First-principles data

r2SCAN+rVV10 with HSE06 band edges run on Cu2O(110)/SnS(100) heterojunction finished: conduction offset (film less substrate) = 0.65 eV
r2SCAN+rVV10 with dielectric-dependent hybrid r2SCAN band edges run on ZnGeP2(101)/CuGaSe2(101) heterojunction, fit 2 (remark: this method missed its lab check) finished: conduction offset (film less substrate) = 0.60 eV
r2SCAN+rVV10 with HSE06 band edges run on BaMg2Bi2(0001)/AlSb(110) heterojunction finished: conduction offset (film less substrate) = -0.50 eV